DFT results

compound, space group, theory, √⟨v_F²⟩ [10⁵ m/s], unscreened plasma frequency along a [eV], b-axis plasma frequency [eV], ωp (E ∥ c) [eV]
Ni2TiTe2, Pmma, r2SCAN, 3.19, 2.78, 3.54, 0.62